Calculated properties

AgScSe2 [#164], temperature: 300, carriers: holes, doping: 19 by r²SCAN -> hole mobility μh at room temperature along the second-highest-mobility axis (AMSET) 83 cm2/V·s, relative contribution of polar optical phonons to hole scattering in the pure crystal at room temperature 96 %, polar optical phonon scattering rate of holes in the pure crystal at room temperature 65.1 per ps, AMSET-calculated mobility at room temperature for a hole concentration of 10¹⁹ cm⁻³ 54 cm2/V·s, electrical conductivity σ computed with AMSET for 10¹⁹ cm⁻³ hole doping at room temperature 87 S/cm, AMSET best-axis power factor S²σ at optimal hole doping at room temperature 22.7 μW/(cm K²)